Computed values

PtCaSrBa2 (P4/mmm) / r²SCAN / ratio of absorption cross-section to particle volume for a small sphere suspended in water at wavelengths of 400 to 700 nm 40 μm²/μm³ / ratio of absorption cross-section to particle volume for a small sphere suspended in water at wavelengths of 700 to 1350 nm 8.3 μm²/μm³
Pt2CoNb (P4/mmm) / r²SCAN / ratio of absorption cross-section to particle volume for a small sphere suspended in water at wavelengths of 400 to 700 nm 8.2 μm²/μm³ / ratio of absorption cross-section to particle volume for a small sphere suspended in water at wavelengths of 700 to 1350 nm 3.1 μm²/μm³
AgNi2Y3 (P4/mmm) / r²SCAN / ratio of absorption cross-section to particle volume for a small sphere suspended in water at wavelengths of 400 to 700 nm 26 μm²/μm³ / ratio of absorption cross-section to particle volume for a small sphere suspended in water at wavelengths of 700 to 1350 nm 8.3 μm²/μm³
Tl2YBa (P4/mmm) / r²SCAN / ratio of absorption cross-section to particle volume for a small sphere suspended in water at wavelengths of 400 to 700 nm 21 μm²/μm³ / ratio of absorption cross-section to particle volume for a small sphere suspended in water at wavelengths of 700 to 1350 nm 5.9 μm²/μm³
MnSr2O3Cl (P4/nmm) / r2SCAN+U / ratio of absorption cross-section to particle volume for a small sphere suspended in water at wavelengths of 400 to 700 nm 3.9 μm²/μm³ / ratio of absorption cross-section to particle volume for a small sphere suspended in water at wavelengths of 700 to 1350 nm 5.2 μm²/μm³
TiSc3Ag3Te8 (R-3m) / r2SCAN+rVV10 / ratio of absorption cross-section to particle volume for a small sphere suspended in water at wavelengths of 400 to 700 nm 8.1 μm²/μm³ / ratio of absorption cross-section to particle volume for a small sphere suspended in water at wavelengths of 700 to 1350 nm 3.8 μm²/μm³
AuPdMg4La2 (Amm2) / r²SCAN / ratio of absorption cross-section to particle volume for a small sphere suspended in water at wavelengths of 400 to 700 nm 21 μm²/μm³ / ratio of absorption cross-section to particle volume for a small sphere suspended in water at wavelengths of 700 to 1350 nm 5.0 μm²/μm³
Y3Ni2Sn4 (C2/m) / r²SCAN / ratio of absorption cross-section to particle volume for a small sphere suspended in water at wavelengths of 400 to 700 nm 13 μm²/μm³ / ratio of absorption cross-section to particle volume for a small sphere suspended in water at wavelengths of 700 to 1350 nm 6.4 μm²/μm³
AuCu4Pt (Immm) / r²SCAN / ratio of absorption cross-section to particle volume for a small sphere suspended in water at wavelengths of 400 to 700 nm 17 μm²/μm³ / ratio of absorption cross-section to particle volume for a small sphere suspended in water at wavelengths of 700 to 1350 nm 4.9 μm²/μm³
HgRhLa (Cmcm) / r²SCAN / ratio of absorption cross-section to particle volume for a small sphere suspended in water at wavelengths of 400 to 700 nm 15 μm²/μm³ / ratio of absorption cross-section to particle volume for a small sphere suspended in water at wavelengths of 700 to 1350 nm 5.4 μm²/μm³
Ni3Hf2Si4 (Cmce) / r²SCAN / ratio of absorption cross-section to particle volume for a small sphere suspended in water at wavelengths of 400 to 700 nm 13 μm²/μm³ / ratio of absorption cross-section to particle volume for a small sphere suspended in water at wavelengths of 700 to 1350 nm 4.8 μm²/μm³
Ca2Ni3SnGe (Pmma) / r²SCAN / ratio of absorption cross-section to particle volume for a small sphere suspended in water at wavelengths of 400 to 700 nm 28 μm²/μm³ / ratio of absorption cross-section to particle volume for a small sphere suspended in water at wavelengths of 700 to 1350 nm 5.6 μm²/μm³